DFT results

film of Pt2B(10-10) on Sr2Sn(001)
functional: r²SCAN+rVV10
shortest distance across: 2.68 Å
interface dipole: 2.54 eV

Mg2AgZn16 (space group R3m)
functional: r2SCAN meta-GGA
remark: metallic, and in good metals electrons carry most of the heat
bulk over shear modulus: 3.68
longitudinal sound speed: 4.11 km/s
transverse sound speed: 1.84 km/s
mean sound speed: 2.07 km/s
Debye temperature: 248 K
minimum lattice thermal conductivity: 0.70 W/(m K)

GeCSn6 (space group Cmm2)
functional: GFN1-xTB (tight binding)
lowest optical phonon at the zone centre (negative if imaginary): -358.4 cm⁻¹

HfNi6Ga6 (space group Immm)
functional: r2SCAN meta-GGA
site moments (Hf): 0.03 μB